{"compound": "tetragonal FeCuAtO6", "space_group": "#102", "method": "r²SCAN+U", "principal EFG component V_zz at the At site [×10²¹ V/m²]": -7.77, "At quadrupolar asymmetry parameter η_Q": 0.91}
{"compound": "rhombohedral BiGd6O12", "space_group": "#148", "method": "r²SCAN", "spontaneous magnetization [T]": 1.74, "spin polarization at E_F [%]": 100}
{"compound": "ScV2Al4", "space_group": "I4/mmm", "method": "r²SCAN", "remark": "metallic, and in good metals electrons carry most of the heat", "Wiedemann–Franz electronic thermal conductivity at 300 K [W m⁻¹ K⁻¹]": 35, "B/G": 1.23, "speed of longitudinal sound waves [km s⁻¹]": 7.81, "transverse elastic wave velocity v_t [km s⁻¹]": 4.87, "mean sound velocity v_m [km s⁻¹]": 5.37, "Debye temp. [K]": 632, "lower limit of lattice thermal conductivity [W m⁻¹ K⁻¹]": 1.5}
{"compound": "rhombohedral ScNaS2", "space_group": "#166", "method": "the RPA on formation and cohesion (on r²SCAN's orbitals)", "RPA formation energy [eV/atom]": -2.036, "E_coh (RPA) [eV/atom]": 4.64}
{"compound": "WMoRuCo5", "space_group": "C2", "system": "-0.8% uniaxial strain along [010]", "method": "r²SCAN+rVV10", "N(E) within ~0.4 eV of E_F [states/eV per atom]": 0.834}
{"compound": "monoclinic MnSbSe2I", "space_group": "#12", "system": "at 300 K", "method": "r²SCAN+rVV10", "lattice heat conductivity [W m⁻¹ K⁻¹]": 1.1, "lattice thermal conductivity κ_l in the absence of isotopic disorder [W m⁻¹ K⁻¹]": 1.1, "polycrystalline lattice thermal conductivity (100 nm grain size) [W m⁻¹ K⁻¹]": 0.89, "lattice thermal diffusivity [mm²/s]": 0.72, "heat capacity at constant volume (C_v) [MJ/(m³ K)]": 1.49, "specific-heat-weighted anharmonic phonon linewidth in percent of frequency": 4.3}
{"compound": "Sc4GeSe3", "space_group": "P2/c", "method": "r²SCAN", "N(E) within ~0.4 eV of E_F [states/eV per atom]": 0.426}
{"compound": "TiCr2", "space_group": "Fd-3m", "system": "Y substituting for Ti, 1 in 8", "method": "GGA-PBEsol", "substitution energy E_sub [eV]": 2.21}
{"compound": "Nd2SiO5", "space_group": "P21/c", "method": "HSE", "remark": "4f levels left out", "computed energy band gap [eV]": 6.37}
{"compound": "tetragonal CoYLiF6", "space_group": "#102", "method": "r²SCAN+U", "density of states effective mass for electrons [m₀]": 34, "300 K effective density of conduction-band states N_C [cm^-3]": 5e+21, "energy separation to the next conduction band of the same spin [eV]": 0.00, "energy of the opposite-spin conduction band minimum above the CBM [eV]": 1.16, "m*_DOS,h [m₀]": 28, "N_v at 300 K [cm^-3]": 3.7e+21}
{"compound": "YI4", "space_group": "C2/m", "method": "r²SCAN+rVV10", "energy above hull (E_hull) [meV atom⁻¹]": 71, "cohesion energy [eV/atom]": 3.26, "ρ [g/cm3]": 3.98, "ΔH_f (incl. SOC) [eV/atom]": -1.213}
{"compound": "V2PtGa", "space_group": "P4/mmm", "method": "r²SCAN", "d(log moment)/d(log volume)": 2.16, "bulk modulus −V(∂P/∂V) [GPa]": 165}
{"compound": "BaSr(CN2)Br2", "space_group": "Cm", "method": "r²SCAN", "energy above hull (E_hull) [meV atom⁻¹]": 16, "cohesion energy [eV/atom]": 5.02, "ρ [g/cm3]": 4.04}
{"compound": "monoclinic PrSbO4", "space_group": "#14", "system": "at 300 K", "method": "r²SCAN", "median phonon mean free path for heat conduction [nm]": 27, "median phonon group velocity (heat-carrying modes) [km s⁻¹]": 2.9, "median relaxation time of heat-carrying phonons [ps]": 7.7}
{"compound": "trigonal Zn2Pt2Ba3As4", "space_group": "#164", "method": "r²SCAN+rVV10", "formation energy [eV/atom]": -0.97}
{"compound": "La5InS8", "space_group": "I-4", "method": "r²SCAN", "remark": "signs depend on the cell's orientation", "Pockels coefficient r63 [pm/V]": -0.84, "Pockels coefficient r51 [pm/V]": -0.66, "Pockels coefficient r41 [pm/V]": -0.32, "Pockels coefficient r13 [pm/V]": 0.04}